## Ce(IO₃)₃ (space group P2₁/c)
r2SCAN results
density ρ: 5.38 g/cm³
experiment: Ce(IO3)3 (phase not stated): density = 5.35 g/cm³ (calculated X-ray density)

## Al₂GeS (space group P-4m2)
r2SCAN results
density ρ: 3.00 g/cm³
energy of cohesion: 3.98 eV atom⁻¹

## Cs₂VF₆ (space group Cmcm)
r2SCAN+U results
density ρ: 4.35 g/cm³
signed distance to the hull of all other phases (positive above): -38 meV atom⁻¹

## Zn₂MoO₅ (space group P-1)
r2SCAN results
density ρ: 5.08 g/cm³
signed distance to the hull of all other phases (positive above): 53 meV atom⁻¹
energy of cohesion: 4.69 eV atom⁻¹

## Cs₄Re₂O₉ (space group P2₁)
r2SCAN results
density ρ: 5.15 g/cm³
signed distance to the hull of all other phases (positive above): 43 meV atom⁻¹
energy of cohesion: 4.86 eV atom⁻¹

## CaPdCl5 (space group C2/c)
r2SCAN results
density ρ: 2.997 g/cm³
mean NN distance: 2.423 Å
length of lattice vector a: 8.943 Å
length of lattice vector b: 9.309 Å
unit-cell parameter c: 9.230 Å
lattice angle β of the conventional cell: 111.0 degrees

## amorphous Al67Y33 oxide
r2SCAN+rVV10 results
remark: a learned potential made the glass
density ρ: 3.92 g/cm³

## CrRu₁₅AlGe₁₅ (space group R3)
r2SCAN results
density ρ: 9.76 g/cm³
signed distance to the hull of all other phases (positive above): 42 meV atom⁻¹
energy of cohesion: 5.26 eV atom⁻¹

## LuNiO₃ (lutetium nickelate) (space group Imma)
r2SCAN+U results
density ρ: 9.01 g/cm³

## amorphous FeZrB alloy (atomic ratio Fe:Zr:B = 80:5:15)
r2SCAN results
remark: a learned potential made the glass
density ρ: 7.37 g/cm³

## Bi₃AsTe₆ (space group Pm)
r2SCAN+rVV10 results
density ρ: 7.29 g/cm³
signed distance to the hull of all other phases (positive above): 17 meV atom⁻¹
energy of cohesion: 2.76 eV atom⁻¹

## GaAl₆Sb₇ (space group P6₃)
r2SCAN+rVV10 results
density ρ: 4.42 g/cm³
signed distance to the hull of all other phases (positive above): 9 meV atom⁻¹
energy of cohesion: 3.44 eV atom⁻¹